r2SCAN+D4 run on antimony pentachloride (SbCl₅) [#194] finished: net moment per formula unit = 0.00 μB
DFT-r2SCAN run on Mn₃Ru₃BAs₂ [#189] finished: magnetic moment = 12.55 μB per formula unit
DFT-r2SCAN run on RbSn₂Ge₃ [#12] finished: total spin moment = 0.00 μB per formula unit
rev-vdW-DF2 run on SrCd₂Br₆ [#12] finished: magnetic moment per formula unit = 0.00 μB
TASK run on Li₂UBr₆ [#12] finished: magnetic moment = 2.00 μB per formula unit
r2SCAN+D3 run on tetragonal Mn2B [I4/mcm] finished: total magnetic moment = 0.07 μB/formula unit
r2SCAN+rVV10 run on rubidium fluoride (RbF) [#160] finished: total spin moment per formula unit = 0.00 μB
DFT-r2SCAN run on Pt₈CrO₄(SO₄)₇ [#81] finished: total magnetic moment = 0.00 μB/formula unit
DFT-PBEsol run on Sc₃SbSe₂ [#15] finished: total magnetic moment = 0.00 μB/formula unit
DFT-r2SCAN run on BaCuMnSe3 [Cmcm] finished: total magnetic moment per formula unit = 4.02 μB
r2SCAN+rVV10 run on K₂AgF₆ [#139] finished: total magnetic moment = 0.00 μB/formula unit
r2SCAN+U run on Cu₂Mg₃(AsO₄)₃ [#15] finished: total magnetic moment per formula unit = 0.00 μB
DFT-r2SCAN run on Sr₄Sn₁₁TaO₁₆ [#1] finished: total spin moment = 0.00 μB/formula unit
r2SCAN+rVV10 run on TiVO₄ [#8] finished: total spin moment = 1.00 μB/formula unit
r2SCAN+rVV10 run on Al₄SnTe₄ [#82] finished: total magnetic moment per formula unit = 0.00 Bohr magnetons
DFT-r2SCAN run on AgPH₂S [#14] finished: total spin moment per formula unit = 0.00 μB
DFT-r2SCAN run on SiSb [P63/mmc] finished: total spin moment = 0.00 μB per formula unit
DFT-r2SCAN run on Na₃Cr₂TiSe₆ [#12] finished: total magnetic moment = 7.00 μB/formula unit
r2SCAN+rVV10 run on KAcSbH [#129] finished: net moment = 0.00 μB/formula unit
BEEF-vdW run on Ru₉Co [#187] (remark: another spin order may be lower) finished: total magnetization = 1.46 μB per formula unit
r2SCAN+U run on BaVF5 [P212121] finished: magnetic moment per formula unit = 0.00 μB
r2SCAN+rVV10 run on Hf2Bi [C2/m] finished: net magnetic moment = 0.00 μB per formula unit
r2SCAN+rVV10 run on NaLiLa₂S₄ [#166] finished: total spin moment per formula unit = 0.00 μB
DFT-r2SCAN run on BaLaCu₄O₈ [#65] (remark: the magnetic order is undecided) finished: magnetic moment = 1.00 μB per formula unit
HSE06+D3 run on Rb₂ZnGeTe₄ [#121] finished: magnetic moment = 0.00 μB/formula unit
DFT-r2SCAN run on Li₃La₇Fe₂O₁₆ [#8] finished: magnetic moment = 0.00 μB per formula unit
PBEsol+SOC run on Cr₂SnC [#160] (remark: another spin order may be lower) finished: magnetic moment = 2.42 μB/formula unit
DFT-r2SCAN run on Fe₄Pd₄Pt₅ [#87] (remark: another spin order may be lower) finished: net moment per formula unit = 16.61 μB
r2SCAN+rVV10 run on AuSbS₃ [#157] finished: magnetic moment = 0.00 μB/formula unit
r2SCAN+rVV10 run on AuRhGe₂S₆ [#166] (remark: the magnetic order is undecided) finished: total magnetization = 0.88 μB per formula unit
r2SCAN+rVV10 run on Rb₄LiCe₃S₈ [#166] finished: total magnetic moment = 1.00 μB/formula unit
DFT (LDA) run on Pt₂Ni₃ [#12] (remark: another spin order may be lower) finished: total spin moment = 2.56 μB/formula unit